Task: estimate the r²SCAN result for BaLaNiRuO₆ in #216.
Answer: magnetic moment 5.0 μB per formula unit

Q: What does HSE06+D3 give for BaGeOTeSe in #19?
A: The total magnetic moment per formula unit is 0.00 μB.

Q: What does r²SCAN give for CeFe₄As₁₂ in #204?
A: The magnetic moment per formula unit is 0.00 μB.

Task: estimate the r²SCAN result for Rb₂Ag(CO₃)₂ in #12.
Answer: magnetic moment 0.00 μB per formula unit

Task: estimate the r2SCAN+rVV10 result for LaPd5Sb in P4/mmm.
Answer: net magnetic moment per f.u. 0.00 Bohr magnetons

Task: estimate the r2SCAN+rVV10 result for Rb₂LiTlBr₅ in #36.
Answer: total magnetic moment 0.00 μB/formula unit

Q: What does r²SCAN give for Zr₃Pt₂ in #139?
A: The net magnetic moment per f.u. is 0.00 Bohr magnetons.

Q: What does PBE give for hexagonal perovskite BaVS₃?
A: The net magnetic moment is 0.74 μB/formula unit.

Q: What does WC give for Fe₂SSe in #21?
A: The total magnetic moment per formula unit is 0.00 μB.

Q: What does HSE06 give for ZnFe₂Se₄ in #12 (remark: another spin order may be lower)?
A: The net magnetisation is 6.00 μB per formula unit.

Task: estimate the r2SCAN+rVV10 result for FeScSe₃ in #11.
Answer: magnetic moment 0.00 μB/formula unit

Q: What does r²SCAN give for Ti₂Nb₃Ga₃ in #193?
A: The magnetic moment per formula unit is 0.00 μB.

Q: What does r²SCAN give for MnNi₁₅Ge₄ in #123 (remark: the magnetic order is undecided)?
A: The total spin moment is 7.32 μB per formula unit.

Q: What does r2SCAN+rVV10 give for FePt₂In in #123 (remark: not the ground state)?
A: The magnetic moment is 3.67 μB/formula unit.

Task: estimate the r²SCAN result for Li4BeN2 in R-3m.
Answer: net magnetic moment 0.00 μB per formula unit

Task: estimate the r2SCANh result for SnSi₂₆C₂₇ in #216.
Answer: total spin moment 0.00 μB/formula unit

Q: What does HSE06 give for AgCuZnGeTe₄ in #82?
A: The magnetic moment is 0.00 μB/formula unit.

Q: What does r²SCAN give for LiTa₃Au₂H₄ in #123?
A: The net moment is 0.00 μB/formula unit.

Q: What does r²SCAN give for Fe₆CoGa in #123?
A: The net magnetic moment is 17.89 μB per formula unit.

Q: What does PBE give for LuFe₂C in #180 (remark: another spin order may be lower)?
A: The net magnetic moment is 2.60 μB per formula unit.

Q: What does PBE give for ThZn2 in P6/mmm?
A: The total spin moment is 0.00 μB/formula unit.

Task: estimate the HSE06 result for Tb₃Fe₅O₁₂ in #230 (remark: 4f moments left out).
Answer: net moment per formula unit 5.0 μB

Q: What does r2SCAN+rVV10 give for CuHg₂GaTe₄ in #121?
A: The net magnetisation is 0.00 μB per formula unit.

Task: estimate the r²SCAN result for Cu2Ga2Se3S in C2.
Answer: magnetic moment 0.00 μB per formula unit